Task: estimate the r2SCAN result for Nb5 Sb1 Si2 in I4/mcm, No. 140.
Answer: formation energy relative to the convex hull 16 meV/atom, energy of cohesion 6.11 eV/atom, electronic DOS g(EF) 0.49 per eV per atom, unrenormalized Sommerfeld coefficient γ0 9.28 mJ/(mol K²), D_calc 7.78 g cm⁻³ and SOC-corrected formation energy -0.605 eV/atom

Task: estimate the r2SCAN result for Mg1 O4 Sc2 in Fd-3m, No. 227.
Answer: phonon contribution to the entropy (T = 50 K) 2.8 J/(mol K), phonon contribution to the entropy (T = 100 K) 16.1 J/(mol K), phonon contribution to the entropy (T = 200 K) 62.3 J/(mol K), phonon contribution to the entropy (T = 298 K) 108.5 J/(mol K), phonon contribution to the entropy (T = 600 K) 212.8 J/(mol K) and phonon contribution to the entropy (T = 1000 K) 297.5 J/(mol K)

Q: What does r2SCAN give for Ag3 Ba1 Sn1 in I4mm, No. 107?
A: The formation energy relative to the convex hull is 61 meV/atom, the energy of cohesion is 3.07 eV/atom, the electronic DOS g(EF) is 0.36 per eV per atom, the unrenormalized Sommerfeld coefficient γ0 is 4.30 mJ/(mol K²), the D_calc is 7.36 g cm⁻³ and the SOC-corrected formation energy is -0.288 eV/atom.

Task: estimate the PBEsol+DMFT result for Y4Co4InGa in P4/m.
Answer: electronic specific-heat coefficient γ 33.20 mJ/(mol K²)

Q: What does r2SCAN give for Ga2 In1 Sc2 in P4/mbm, No. 127?
A: The formation energy relative to the convex hull is 0.0 meV/atom, the energy of cohesion is 3.87 eV/atom, the electronic DOS g(EF) is 0.55 per eV per atom, the unrenormalized Sommerfeld coefficient γ0 is 6.50 mJ/(mol K²) and the D_calc is 5.77 g cm⁻³.

Task: estimate the r2SCAN+U result for F1 Mn4 O7 in P2_1, No. 4.
Answer: formation energy relative to the convex hull 51 meV/atom, electronic DOS g(EF) 0.05 per eV per atom, unrenormalized Sommerfeld coefficient γ0 1.3 mJ/(mol K²) and D_calc 5.06 g cm⁻³

Q: What does r2SCAN give for Al2 Cu1 Ir1 in Cmme, No. 67?
A: The heat capacity at 50 K and constant volume is 18.4 J/(mol K), the heat capacity at 100 K and constant volume is 48.4 J/(mol K), the heat capacity at 200 K and constant volume is 78.4 J/(mol K), the heat capacity at 298 K and constant volume is 88.8 J/(mol K), the heat capacity at 600 K and constant volume is 96.8 J/(mol K) and the heat capacity at 1000 K and constant volume is 98.8 J/(mol K).

Task: estimate the r2SCAN result for MgGeAs2 in I-42d.
Answer: phonon contribution to the entropy (T = 50 K) 14.8 J/(mol K), phonon contribution to the entropy (T = 100 K) 42.8 J/(mol K), phonon contribution to the entropy (T = 200 K) 92.0 J/(mol K), phonon contribution to the entropy (T = 298 K) 127.2 J/(mol K), phonon contribution to the entropy (T = 600 K) 194.0 J/(mol K) and phonon contribution to the entropy (T = 1000 K) 244.4 J/(mol K)

Q: What does r2SCAN give for W2RhB2 in P4/mbm?
A: The formation energy relative to the convex hull is 83 meV/atom, the energy of cohesion is 7.03 eV/atom, the electronic DOS g(EF) is 0.33 per eV per atom, the unrenormalized Sommerfeld coefficient γ0 is 3.90 mJ/(mol K²), the D_calc is 14.68 g cm⁻³ and the SOC-corrected formation energy is -0.267 eV/atom.

Task: estimate the r2SCAN+U result for Mn1 O6 Pb2 Re1 in C2/m, No. 12.
Answer: formation energy relative to the convex hull 18 meV/atom, electronic DOS g(EF) 0.25 per eV per atom, unrenormalized Sommerfeld coefficient γ0 5.8 mJ/(mol K²), D_calc 9.57 g cm⁻³ and SOC-corrected formation energy -1.613 eV/atom

Q: What does r2SCAN give for Y2OsB6 in Pbam?
A: The formation energy relative to the convex hull is 0.0 meV/atom, the energy of cohesion is 6.66 eV/atom, the electronic DOS g(EF) is 0.07 per eV per atom, the unrenormalized Sommerfeld coefficient γ0 is 1.44 mJ/(mol K²), the D_calc is 7.45 g cm⁻³ and the SOC-corrected formation energy is -0.709 eV/atom.

Task: estimate the PBEsol+DMFT result for B3 V1 in R-3m, No. 166.
Answer: electronic specific-heat coefficient γ 3.972 mJ/(mol K²)